DFT results

Within r2SCAN with HSE06 band edges, the F vacancy (V_{F}) in AgSrSF (space group P4/nmm, tetragonal) (remark: The perfect crystal gains by a distortion that a defect or a carrier set off in another calculation, so it is probably unstable at 0 K, and these numbers are for the undistorted form) is found to have a transition level above valence band (+1/0) of 2.30 eV and a transition level below conduction band (+1/0) of 0.01 eV. The N vacancy (V_{N}) in Ba4B2ON4 (space group Cmce, orthorhombic) was studied in r2SCAN with HSE06 band edges (remark: further charges may be stable), where its transition level above valence band (+1/0) equals 3.17 eV, its transition level below conduction band (+1/0) equals 0.84 eV, its transition level above valence band (0/-1) equals 3.44 eV, its transition level below conduction band (0/-1) equals 0.56 eV, its transition level above valence band (-1/-2) equals 3.71 eV and its transition level below conduction band (-1/-2) equals 0.29 eV. Within r2SCAN with HSE06 band edges, Co replacing Nb (Co_{Nb}) in baddeleyite-type NbON (remark: further charges may be stable) is found to have a transition level above valence band (+1/0) of 0.63 eV, a transition level below conduction band (+1/0) of 2.13 eV, a transition level above valence band (0/-1) of 1.17 eV, a transition level below conduction band (0/-1) of 1.59 eV, a transition level above valence band (-1/-2) of 1.48 eV and a transition level below conduction band (-1/-2) of 1.28 eV. Within r2SCAN with HSE06 band edges, Co on La's site in tetragonal LaOF (space group P4/nmm) is found to have a transition level above valence band (-2/-3) of 5.51 eV, a transition level below conduction band (-2/-3) of 0.86 eV, a transition level above valence band (-3/-4) of 6.00 eV and a transition level below conduction band (-3/-4) of 0.37 eV. Within r²SCAN, S replacing O (S_{O}) in α-quartz SiO2 (space group P3_221, trigonal) (remark: S_O(+2) may not be converged; the host may rearrange around S_O(+2)) is found to have a transition level above valence band (+2/+1) of -0.95 eV. Within r2SCAN with HSE06 band edges, antisite Ta on the Te sublattice (Ta_{Te}) in Ta2O9Te2 (space group P2_1/c, monoclinic) (reduced coordinates (0.46, 0.06, 0.83), position 4e) is found to have a transition level above valence band (+1/0) of 3.14 eV, a transition level below conduction band (+1/0) of 1.53 eV, a transition level above valence band (-2/-3) of 3.93 eV and a transition level below conduction band (-2/-3) of 0.74 eV. Co replacing Zn (Co_{Zn}) in TaZnO3F (space group P-1, triclinic) was studied in r2SCAN with HSE06 band edges (remark: further charges may be stable), where its transition level above valence band (+3/+2) equals 0.59 eV, its transition level below conduction band (+3/+2) equals 5.38 eV, its transition level above valence band (+2/+1) equals 0.75 eV, its transition level below conduction band (+2/+1) equals 5.22 eV, its transition level above valence band (+1/0) equals 2.24 eV and its transition level below conduction band (+1/0) equals 3.74 eV. N on O's site in Sc6MoO12 (space group R-3) (site 18f at 0.03 0.18 0.88) was studied in r2SCAN with HSE06 band edges (remark: further charges may be stable), where its transition level above valence band (+3/-1) equals 1.72 eV and its transition level below conduction band (+3/-1) equals 2.08 eV. Within r2SCAN with HSE06 band edges, N replacing O (N_{O}) in Sr6CaZrB6O18 (space group R-3, rhombohedral) (18f site at (0.04, 0.16, 0.38)) is found to have a transition level above valence band (+1/0) of 0.68 eV, a transition level below conduction band (+1/0) of 5.40 eV, a transition level above valence band (0/-1) of 2.26 eV and a transition level below conduction band (0/-1) of 3.82 eV. Within DD-RSH-CAM, a Mg self-interstitial (Mg_{i}) in Mg2CaN2 (space group P-3m1, trigonal) (remark: further charges may be stable) is found to have a transition level above valence band (+2/+1) of 3.62 eV, a transition level below conduction band (+2/+1) of 0.06 eV, a transition level above valence band (+1/0) of 3.66 eV and a transition level below conduction band (+1/0) of 0.01 eV. Within r2SCAN+rVV10 with HSE06 band edges, antisite K on the Mg sublattice (K_{Mg}) in Mg2K2AsP (space group P4mm, tetragonal) (remark: further charges may be stable) is found to have a transition level above valence band (0/-1) of 0.47 eV and a transition level below conduction band (0/-1) of 1.80 eV. Within HSE, interstitial H in GaPSeS3 (space group P1) is found to have a transition level above valence band (+1/-1) of 1.85 eV and a transition level below conduction band (+1/-1) of 1.29 eV. Within HSE, Sr on Ag's site in La3AgSiS7 (space group P63) is found to have a transition level above valence band (+1/0) of 2.74 eV and a transition level below conduction band (+1/0) of 0.06 eV. Within DD-RSH-CAM, Li replacing Mg (Li_{Mg}) in rocksaline MoMgN2 is found to have a transition level above valence band (0/-1) of 0.03 eV and a transition level below conduction band (0/-1) of 1.24 eV. Within r2SCAN with HSE06 band edges, C on Ga's site in FeGa3 (space group P42/mnm) (site 4c at 0 0.5 0) (remark: further charges may be stable) is found to have a transition level above valence band (+1/0) of 0.96 eV and a transition level below conduction band (+1/0) of 0.01 eV. Nb on Zr's site in Ba6SrZr(BO3)6 (space group R-3) was studied in HSE, where its transition level above valence band (+1/0) equals 3.15 eV, its transition level below conduction band (+1/0) equals 2.73 eV, its transition level above valence band (0/-1) equals 4.08 eV and its transition level below conduction band (0/-1) equals 1.80 eV. A Ca self-interstitial (Ca_{i}) in CaSrF4 (space group R-3m, rhombohedral) was studied in HSE (remark: further charges may be stable), where its transition level above valence band (+2/+1) equals 8.35 eV, its transition level below conduction band (+2/+1) equals 0.69 eV, its transition level above valence band (+1/0) equals 8.58 eV and its transition level below conduction band (+1/0) equals 0.46 eV. Si vacancy in Cu2HgSiTe2S2 (space group C2) was studied in r2SCAN with HSE06 band edges, where its transition level above valence band (+2/0) equals 0.16 eV, its transition level below conduction band (+2/0) equals 0.85 eV, its transition level above valence band (0/-2) equals 0.64 eV and its transition level below conduction band (0/-2) equals 0.37 eV. The F vacancy (V_{F}) in Hg2AsO4F (space group C2/c, monoclinic) was studied in DD-RSH-CAM, where its transition level above valence band (+1/0) equals 3.72 eV and its transition level below conduction band (+1/0) equals 0.03 eV. O vacancy in ZnWO4 (space group P2/c) (site 4g at 0.28 0.39 0.06) was studied in DD-RSH-CAM (remark: further charges may be stable), where its transition level above valence band (+2/+1) equals 3.82 eV, its transition level below conduction band (+2/+1) equals 1.66 eV, its transition level above valence band (+1/0) equals 4.28 eV, its transition level below conduction band (+1/0) equals 1.20 eV, its transition level above valence band (0/-2) equals 4.86 eV and its transition level below conduction band (0/-2) equals 0.63 eV. Within r2SCAN+rVV10 with HSE06 band edges, the Cd vacancy (V_{Cd}) in Cd2HgSeS2 (space group Cmc2_1, orthorhombic) is found to have a transition level above valence band (+2/0) of 0.51 eV, a transition level below conduction band (+2/0) of 0.88 eV, a transition level above valence band (0/-2) of 0.71 eV and a transition level below conduction band (0/-2) of 0.69 eV. Cr replacing Zn (Cr_{Zn}) in AlZnLa3S7 (space group P6_3, hexagonal) was studied in r2SCAN with HSE06 band edges (remark: further charges may be stable), where its transition level above valence band (+1/-1) equals 2.16 eV, its transition level below conduction band (+1/-1) equals 1.15 eV, its transition level above valence band (-1/-2) equals 3.03 eV and its transition level below conduction band (-1/-2) equals 0.28 eV. Within r2SCAN with HSE06 band edges, Al on Mg's site in BiMgVO5 (space group P21/c) (remark: further charges may be stable) is found to have a transition level above valence band (+1/0) of 3.26 eV and a transition level below conduction band (+1/0) of 1.14 eV. Ti on Ta's site in Sr2GaTaO6 (space group I4/m) was studied in r2SCAN with HSE06 band edges, where its transition level above valence band (0/-1) equals 0.90 eV, its transition level below conduction band (0/-1) equals 4.76 eV, its transition level above valence band (-1/-2) equals 5.04 eV and its transition level below conduction band (-1/-2) equals 0.62 eV.